First-principles data

Within r²SCAN, rhombohedral TlGaO2 (space group #155) is found to have a conventional cell volume (hexagonal axes, Z = 6) of 375.1 Å³.
trigonal lutetium oxysulfide (space group #164) was studied in PET-OMat-S+D3(BJ) (machine-learned potential), where its unit cell volume equals 75.00 Å³ and its number of formula units Z equals 1.
monoclinic Cd2Al3GaTe8 (space group #5) was studied in r²SCAN, where its unit cell volume (28 atoms) equals 924.6 Å³ and its volume per atom equals 33.02 Å³.
ZrMnPt6 (space group P4/mmm) was studied in r²SCAN, where its conventional cell volume equals 125.1 Å³, its number of formula units Z equals 1 and its volume per atom equals 15.64 Å³.
Within LDA, tetragonal MnCdNi2 (space group #139) is found to have a unit-cell volume of 99.41 Å³ and a number of atoms in the cell of 8.
Within r2SCAN+U, triclinic Rb2BaPu3O12 (space group #2) is found to have a unit cell volume of 319.5 Å³ and a number of atoms in the cell of 18.
Within SevenNet-l3i5 (machine-learned potential), CaAuAs (space group P63mc) is found to have a unit cell volume (6 atoms) of 137.2 Å³.
Within r²SCAN, Cu4Au2O7 (space group C2) is found to have a conventional cell volume (Z = 4) of 639.6 Å³.
Within EAM (force field), cubic aluminum (space group #225) is found to have a volume of the unit cell (4 atoms) of 66.44 Å³ and a volume per atom of 16.61 Å³.
Cd3Hg2Zn2Se7 (space group R3m) was studied in Stillinger-Weber (force field), where its unit-cell volume (hexagonal axes) equals 1103 Å³ and its number of atoms in the cell equals 42.
Within PBEsol, hexagonal ZrSiC2 (space group #186) is found to have a unit cell volume of 105.3 Å³ and a number of atoms in the cell of 8.
bcc vanadium was studied in PBE, where its cell volume (2 atoms) equals 26.93 Å³.
cubic K2AgNiF6 (space group #225) was studied in r²SCAN, where its unit cell volume (40 atoms) equals 575.2 Å³.
Within vdW-DF-cx, PbFCl-type BaFBr is found to have a unit cell volume (Z = 2) of 146.6 Å³ and a volume per atom of 24.43 Å³.
tetragonal MnCo4Fe4 (space group #139) was studied in HSE06 (remark: doubtful), where its unit cell volume (18 atoms) equals 231.3 Å³.
monoclinic As2Sb2SeTe5 (space group #6) was studied in PET-OMat-S+D3(BJ) (machine-learned potential), where its conventional cell volume equals 284.1 Å³ and its number of formula units Z equals 1.
Within r²SCAN, Nb2RuAl3 (space group P63/mmc) is found to have a conventional cell volume of 185.4 Å³, a number of atoms in the cell of 12 and a volume per atom of 15.45 Å³.
MgZn2O3 (space group Pmn21) was studied in HSE06, where its volume of the conventional unit cell (12 atoms) equals 142.8 Å³.
tetragonal iron (space group #139) was studied in PBE, where its cell volume (2 atoms) equals 21.51 Å³ and its volume per atom equals 10.75 Å³.
monoclinic Hg3Zn3S4Te2 (space group #8) was studied in PET-OMat-S (machine-learned potential), where its volume of the conventional unit cell (Z = 2) equals 637.1 Å³.
Within r²SCAN, tetragonal CuAl3As2Se2 (space group #115) is found to have a unit-cell volume (8 atoms) of 177.8 Å³.
Within r²SCAN, In2Al2B3N7 (space group Imm2) is found to have a unit cell volume of 265.8 Å³ and a number of atoms in the cell of 28.
Within r²SCAN, monoclinic Zn3Ga2Se6 (space group #5) is found to have a unit cell volume (Z = 2) of 520.7 Å³.
Within rev-vdW-DF2, monoclinic SnGeOF2 (space group #12) is found to have a cell volume (20 atoms) of 359.0 Å³ and a volume per atom of 17.95 Å³.
monoclinic SbGa2PAs2 (space group #8) was studied in PBEsol, where its unit-cell volume equals 285.7 Å³ and its number of atoms in the cell equals 12.
monoclinic Sr3AgZn (space group #11) was studied in PBEsol, where its unit-cell volume equals 336.7 Å³ and its number of atoms in the cell equals 10.
Within r2SCAN+rVV10, rhombohedral PbSrPBr (space group #160) is found to have a volume of the unit cell (hexagonal axes) of 370.2 Å³ and a number of atoms in the cell of 12.
triclinic HfVTa4Nb4 (space group #2) was studied in PET-OMAD-S (machine-learned potential), where its unit-cell volume equals 175.0 Å³, its number of formula units Z equals 1 and its volume per atom equals 17.50 Å³.
tetragonal Au2HgSiTe4 (space group #121) was studied in MACE-MPA-0 (machine-learned potential), where its unit cell volume equals 512.9 Å³, its number of formula units Z equals 2 and its volume per atom equals 32.05 Å³.
AgCuAs2Se2 (space group Pmn21) was studied in PBE, where its unit cell volume (12 atoms) equals 290.7 Å³.
monoclinic Li2SiTe3 (space group #9) was studied in SevenNet-l3i5 (machine-learned potential), where its unit cell volume equals 709.7 Å³, its number of formula units Z equals 4 and its volume per atom equals 29.57 Å³.
trigonal copper indium sulfide (space group #156) was studied in PET-OMat-S (machine-learned potential), where its cell volume V equals 87.25 Å³, its number of atoms in the cell equals 4 and its volume per atom equals 21.81 Å³.